DFT results

## AlZnCsP$_2$ (C2/m)
r2SCAN results
mean distance from the Zn site to its 8 nearest neighbours: 2.696 Å